{"formula": "calcium vanadium oxide (CaV4O8)", "sg": "Cm, monoclinic", "xc": "r2SCAN+U shifted to the HSE06 gap", "static refractive index n(0)": 2.65, "clamped-ion dielectric permittivity ε(∞)": 7.02, "real refractive index (589 nm)": 2.36, "zero-frequency electronic birefringence Δn(0)": 0.155, "589 nm birefringence": 1.181, "photon energy at which the direct absorption coefficient reaches 1 μm⁻¹ [eV]": 1.46}